Compound & Space group & Functional & Total spin moment per formula unit [μB] \\
\hline
Y2HfGeTe6 & C2/m & r2SCAN+rVV10 & 0.00 \\
UOsGa$_{5}$ & No. 123 & HSE12 & 0.00 \\
H$_{3}$Br$_{4}$O$_{2}$Cl & No. 1 & HSE06+D3 & 0.00 \\
Eu$_{2}$TeI$_{2}$ & No. 164 & r2SCAN+rVV10 & 14.0 \\
Sc$_{4}$Zr$_{3}$Pt$_{8}$ & No. 221 & DFT-r2SCAN & 0.00 \\
KCl$_{3}$ & No. 205 & r2SCAN+rVV10 & 0.00 \\
AlOs$_{2}$O$_{6}$ & No. 136 & DFT-r2SCAN & 0.70 \\
In2HfWO8 & P2 & r2SCANh & 0.00 \\
Mg$_{2}$In$_{5}$Ga & No. 123 & DFT-PBE & 0.00 \\
RaSrTa$_{4}$N$_{8}$ & No. 162 & DFT-r2SCAN & 0.00 \\